Computed values

| Compound | Space group | Case | Method | Remark | Result | measured |
|---|---|---|---|---|---|---|
| AgBi₂PtO₆ | R3 | - | r²SCAN | - | mean net atomic charge of Ag from Bader analysis 0.69 e; mean net atomic charge of Bi from Bader analysis 2.03 e; mean net atomic charge of Pt from Bader analysis 1.64 e; mean net atomic charge of O from Bader analysis -1.06 e | - |
| Nb6Mn6BeSi4C | P-62m | - | r²SCAN | - | volume per atom 13.4 Å³/atom | - |
| YRu2 | P63/mmc | neutral Y vacancy, Y-rich | r²SCAN | - | formation energy without structural relaxation 4.19 eV | - |
| AgAl(SO₄)₂ | C2/m | - | r2SCAN shifted to the HSE06 gap | - | refractive index for 589 nm light polarised parallel to the b-axis 1.63; refractive index at 589 nm in a direction 14° from the a axis 1.64; RI at 589 nm (13° from the c axis) 1.66 | - |
| Al₃BN₂Sb₂ | Pm | on the lattice of Ga3BN2Sb2 | HSE06+D3(BJ) | - | DOS within ~0.2 eV of EF 0.196 states/eV per atom | - |
| SrCa₂LaRu | P4/mmm | - | r²SCAN | - | 11 component of the elastic stiffness tensor in Voigt notation 43.2 GPa; 13 component of the elastic stiffness tensor in Voigt notation 23.7 GPa; 33 component of the elastic stiffness tensor in Voigt notation 74.2 GPa; 44 component of the elastic stiffness tensor in Voigt notation 18.7 GPa; 66 component of the elastic stiffness tensor in Voigt notation 8.0 GPa | - |
| Ga₅InP₄Sb₂ | Pmm2 | - | evGW0@r2SCAN | - | computed lowest direct bandgap 1.121 eV | - |
| CuBiTe | C2/c | - | GGA-PBEsol | - | computed electronic band gap 0.00 eV | - |
| alpha-Al₂O₃ | - | fluorine-nitrogen pair (F_{O}–N_{O}) | HSE | F_O–N_O(+4) may not be converged; the host may rearrange around F_O–N_O(+4) | total magnetization for charge state q = +4 0 Bohr magnetons | - |
| LaCo₂C₂ | I4/mmm | - | r²SCAN | - | N_5d(EF) of La in states/(eV·La atom) 0.75; N_4f(EF) of La in states/(eV·La atom) 0.12; N_3d(EF) of Co in states/(eV·Co atom) 0.40; N_2p(EF) of C in states/(eV·C atom) 0.15 | - |
| SrInSi | C2/m | - | r²SCAN | - | spectral position of the reflectivity minimum 500 nm; reflectance at the dip minimum 40 % | - |
| NiB | Cmcm | - | r2SCAN+rVV10 | - | computed electronic band gap 0.00 eV | band gap 0 eV (metallic, no gap) |
| RbU(BO₃)₂ | R3̄ | - | r2SCAN+U | - | compression modulus 43 GPa | - |
| Sr3In11 | Immm | - | r²SCAN | - | mean net atomic charge of Sr from Bader analysis 1.36 e; mean net atomic charge of In from Bader analysis -0.37 e | - |
| BaPr2ZnS5 | I4/mcm | at 300 K | r²SCAN | - | κ_lat 1.4 W m-1 K-1; phonon thermal conductivity of the isotopically pure crystal 1.4 W m-1 K-1; κL at 100 nm grain size 1.1 W m-1 K-1; lattice thermal diffusivity 0.85 mm²/s; ρc_v 1.62 MJ/(m³ K); heat-capacity-weighted phonon–phonon linewidth in per cent of frequency 3.7 | - |
| Pt₂NiCu₃(110) surface | C2/m | 10.1 Å film | HSE | - | DOS within ~0.2 eV of EF 0.325 states/eV per atom | - |